Calculated properties

orthorhombic Ca₃N₃V in Cmcm, H in an interstitial position (Hᵢ) by r²SCAN with HSE06 band edges -> ZPL energy for electron capture by the +1 charge state 0.95 eV, Franck-Condon shift dFC for capture of an electron by a center of charge +1 0.54 eV
C2/m Lu2Si2O7(110) on P42/mnm GeO2(100) by r²SCAN+rVV10 -> work of separation (WoS) 0.55 J m-2, minimum interfacial distance 1.92 angstrom, interfacial dipole shift -0.35 eV
L11 CuPt in R3̄m, Cd-on-Pt substitution (Cd_Pt), 12.5% Cd by PBEsol -> DOS near EF (about ±0.4 eV) 0.522 states/eV per atom
C30H12F6N2O2S4 in P-1 by HSE06 -> computed minimum direct energy gap 1.80 eV, computed Eg^SOC 1.74 eV
KNa2ThF8 in I-4m2 by r²SCAN -> N_6d(EF) of Th in states/(eV·Th atom) 0.005, N_5f(EF) of Th in states/(eV·Th atom) 0.014, N_2p(EF) of F in states/(eV·F atom) 0.91
tetragonal Hf₂RhZn in P4/mmm by r²SCAN -> ε″ (interband, 3 eV) 13, ε″ (interband, 5 eV) 10
tetragonal Cd₄F₆O in P4₂/nmc by r²SCAN -> bulk/shear modulus ratio 3.25, longitudinal wave speed cL 4.87 km s⁻¹, speed of sound (transverse waves) 2.28 km s⁻¹, average speed of sound 2.56 km s⁻¹, ΘD 318 K, minimal lattice thermal conductivity (k_min) 0.91 W/(m·K)
Y3Rh4In7 in P-1, neutral Y-on-Rh antisite (9-fold site), 28-atom cell by TASK -> DOS near EF (about ±0.4 eV) 0.442 states/eV per atom